{"compound": "monoclinic BeTl₂Br₄", "space_group": "P2₁/m", "method": "r²SCAN+rVV10", "per-axis rms displacement of Tl atoms from equilibrium at 298 K [Å]": 0.197, "per-axis rms displacement of Be atoms from equilibrium at 298 K [Å]": 0.156, "per-axis rms displacement of Br atoms from equilibrium at 298 K [Å]": 0.173}
{"compound": "orthorhombic NiSrGe₂", "space_group": "Cmcm", "method": "r²SCAN", "per-axis rms displacement of Sr atoms from equilibrium at 298 K [Å]": 0.085, "per-axis rms displacement of Ni atoms from equilibrium at 298 K [Å]": 0.089, "per-axis rms displacement of Ge atoms from equilibrium at 298 K [Å]": 0.089}
{"compound": "rhombohedral LaOF", "method": "r²SCAN", "per-axis rms displacement of La atoms from equilibrium at 298 K [Å]": 0.067, "per-axis rms displacement of O atoms from equilibrium at 298 K [Å]": 0.083, "per-axis rms displacement of F atoms from equilibrium at 298 K [Å]": 0.095}
{"compound": "cubic VCrSr₂O₆", "space_group": "Fm3̄m", "method": "r²SCAN+U", "per-axis rms displacement of Sr atoms from equilibrium at 298 K [Å]": 0.077, "per-axis rms displacement of Cr atoms from equilibrium at 298 K [Å]": 0.052, "per-axis rms displacement of V atoms from equilibrium at 298 K [Å]": 0.058, "per-axis rms displacement of O atoms from equilibrium at 298 K [Å]": 0.080}
{"compound": "monoclinic C₂H₃K₂O₅P", "space_group": "P2₁/c", "method": "r²SCAN+rVV10", "per-axis rms displacement of K atoms from equilibrium at 298 K [Å]": 0.139, "per-axis rms displacement of H atoms from equilibrium at 298 K [Å]": 0.173, "per-axis rms displacement of C atoms from equilibrium at 298 K [Å]": 0.118, "per-axis rms displacement of P atoms from equilibrium at 298 K [Å]": 0.112, "per-axis rms displacement of O atoms from equilibrium at 298 K [Å]": 0.142}
{"compound": "monoclinic NiFe₂P₂O₈", "space_group": "P2₁/c", "method": "r²SCAN+U", "per-axis rms displacement of Ni atoms from equilibrium at 298 K [Å]": 0.076, "per-axis rms displacement of Fe atoms from equilibrium at 298 K [Å]": 0.078, "per-axis rms displacement of P atoms from equilibrium at 298 K [Å]": 0.068, "per-axis rms displacement of O atoms from equilibrium at 298 K [Å]": 0.086}
{"compound": "Y2SiO4S", "space_group": "Pbcm", "method": "r²SCAN", "per-axis rms displacement of Y atoms from equilibrium at 298 K [Å]": 0.070, "per-axis rms displacement of Si atoms from equilibrium at 298 K [Å]": 0.060, "per-axis rms displacement of O atoms from equilibrium at 298 K [Å]": 0.076, "per-axis rms displacement of S atoms from equilibrium at 298 K [Å]": 0.092}
{"compound": "tetragonal ordered Mg₀.₅Cd₀.₅Te", "space_group": "P4̄m2", "method": "r²SCAN+rVV10", "per-axis rms displacement of Mg atoms from equilibrium at 298 K [Å]": 0.144, "per-axis rms displacement of Cd atoms from equilibrium at 298 K [Å]": 0.152, "per-axis rms displacement of Te atoms from equilibrium at 298 K [Å]": 0.131}
{"compound": "orthorhombic Lu₂Ba₂O₅", "space_group": "Ima2", "method": "r²SCAN", "per-axis rms displacement of Ba atoms from equilibrium at 298 K [Å]": 0.089, "per-axis rms displacement of Lu atoms from equilibrium at 298 K [Å]": 0.073, "per-axis rms displacement of O atoms from equilibrium at 298 K [Å]": 0.102}
{"compound": "rutile-type RuO₂", "method": "r²SCAN", "per-axis rms displacement of Ru atoms from equilibrium at 298 K [Å]": 0.048, "per-axis rms displacement of O atoms from equilibrium at 298 K [Å]": 0.065}
{"compound": "Sr2RhIrO8", "space_group": "P-1", "method": "r²SCAN", "per-axis rms displacement of Sr atoms from equilibrium at 298 K [Å]": 0.091, "per-axis rms displacement of Rh atoms from equilibrium at 298 K [Å]": 0.073, "per-axis rms displacement of Ir atoms from equilibrium at 298 K [Å]": 0.071, "per-axis rms displacement of O atoms from equilibrium at 298 K [Å]": 0.100}
{"compound": "rhombohedral OsKF₆", "space_group": "R3̄", "method": "r²SCAN", "per-axis rms displacement of K atoms from equilibrium at 298 K [Å]": 0.161, "per-axis rms displacement of Os atoms from equilibrium at 298 K [Å]": 0.121, "per-axis rms displacement of F atoms from equilibrium at 298 K [Å]": 0.169}
{"compound": "orthorhombic CrY₃S₆", "space_group": "Pnnm", "method": "r²SCAN", "per-axis rms displacement of Y atoms from equilibrium at 298 K [Å]": 0.079, "per-axis rms displacement of Cr atoms from equilibrium at 298 K [Å]": 0.074, "per-axis rms displacement of S atoms from equilibrium at 298 K [Å]": 0.079}
{"compound": "tetragonal Ga₂SeS₂", "space_group": "I4₁md", "method": "r²SCAN+rVV10", "per-axis rms displacement of Ga atoms from equilibrium at 298 K [Å]": 0.109, "per-axis rms displacement of Se atoms from equilibrium at 298 K [Å]": 0.144, "per-axis rms displacement of S atoms from equilibrium at 298 K [Å]": 0.106}
{"compound": "monoclinic ordered WSe₀.₅S₁.₅", "space_group": "Pm", "method": "r²SCAN+rVV10", "per-axis rms displacement of W atoms from equilibrium at 298 K [Å]": 0.064, "per-axis rms displacement of Se atoms from equilibrium at 298 K [Å]": 0.073, "per-axis rms displacement of S atoms from equilibrium at 298 K [Å]": 0.074}
{"compound": "tetragonal Sc₄Cu₃Ba₃O₁₂", "space_group": "I4/mcm", "method": "r²SCAN", "per-axis rms displacement of Ba atoms from equilibrium at 298 K [Å]": 0.094, "per-axis rms displacement of Cu atoms from equilibrium at 298 K [Å]": 0.074, "per-axis rms displacement of Sc atoms from equilibrium at 298 K [Å]": 0.064, "per-axis rms displacement of O atoms from equilibrium at 298 K [Å]": 0.090}